## tetragonal CsK2OCl (P4/mbm)
MACE-MPA-0 (machine-learned potential) results
volume of the conventional unit cell: 307.0 Å³
number of atoms in the cell: 10

## 2H-ZnS
PW91 results
cell volume: 80.43 Å³
number of atoms in the cell: 4
volume per atom: 20.11 Å³

## wurtzite BeTe
HSE06 results
unit cell volume: 89.36 Å³
number of atoms in the cell: 4
volume per atom: 22.34 Å³

## ZrTaV4 (I212121)
PET-OMAD-S (machine-learned potential) results
unit cell volume (Z = 8): 732.1 Å³
volume per atom: 15.25 Å³

## Mg2Ir6B (Fm-3m)
r2SCAN results
unit cell volume: 502.2 Å³
number of formula units Z: 4
volume per atom: 13.95 Å³

## orthorhombic Ti4CuAg (Cmmm)
r2SCAN+rVV10 results
volume of the unit cell: 192.3 Å³
number of formula units Z: 2

## monoclinic Rh2CoNi2Al5 (C2/m)
PBEsol results
conventional cell volume: 246.0 Å³
number of formula units Z: 2
volume per atom: 12.30 Å³

## Ru7Ir (P-6m2)
PBEsol results
volume of the conventional unit cell: 107.3 Å³
number of formula units Z: 1

## HgZn2In2O6 (R3m)
r2SCAN results
volume of the unit cell (hexagonal axes, Z = 3): 449.2 Å³
volume per atom: 13.61 Å³

## rhombohedral CaIn2Te2 (R-3m)
r2SCAN+rVV10 results
unit cell volume (hexagonal axes, Z = 3): 479.4 Å³

## hexagonal Gd2O2S (P-3m1)
MACE-MPA-0 (machine-learned potential) results
volume of the unit cell: 86.62 Å³
number of formula units Z: 1
volume per atom: 17.32 Å³

## orthorhombic Zr2(PO4)3 (Pbcn)
r2SCAN results
volume of the unit cell (68 atoms): 1026 Å³

## orthorhombic WVSiGe3 (Amm2)
LAK results
unit cell volume: 175.5 Å³
number of formula units Z: 2
volume per atom: 14.62 Å³

## monoclinic NiCu9 (Cm)
MACE-MPA-0 (machine-learned potential) results
conventional cell volume: 237.8 Å³
number of atoms in the cell: 20
volume per atom: 11.89 Å³

## 6H-BaFeO3 (P63/mmc)
r2SCAN results
cell volume V: 374.4 Å³
number of formula units Z: 6

## thenardite-type Ag2SO4
r2SCANh results
cell volume: 764.4 Å³
number of formula units Z: 8
volume per atom: 13.65 Å³

## rock-salt GaN (Fm-3m)
PET-OMAD-S (machine-learned potential) results
cell volume: 75.28 Å³
number of atoms in the cell: 8

## cubic Li2Pt3Ge (P4332)
r2SCAN results
conventional cell volume (Z = 4): 388.8 Å³

## Sn2GeSi (Pmm2)
PET-OMat-S (machine-learned potential) results
cell volume V: 115.4 Å³
number of formula units Z: 1

## tetragonal AgHg2InS4 (I-42m)
mBEEF results
unit cell volume: 409.9 Å³
number of formula units Z: 2

## tetragonal TiSi3C4 (P-4m2)
PBEsol results
unit cell volume (8 atoms): 87.85 Å³
volume per atom: 10.98 Å³

## hexagonal CaMg14Nb (P-6m2)
PET-OMat-S (machine-learned potential) results
cell volume V: 369.6 Å³
number of formula units Z: 1

## trigonal ZnF2 (P-3m1)
r2SCAN+rVV10 results
unit cell volume (Z = 1): 35.34 Å³

## orthorhombic Ga3AlNAs3 (Pmm2)
PBEsol results
unit cell volume: 152.2 Å³
number of atoms in the cell: 8